Simulation summary

Compound; Symmetry; Method; Result
Zr3Ta5Si8; Pm; PET-MAD-S 1.6 (machine-learned potential); volume of the unit cell (Z = 1) 253.8 Å³
HfZr4N5; Immm; PET-OMAD-S (machine-learned potential); volume of the unit cell (20 atoms) 233.9 Å³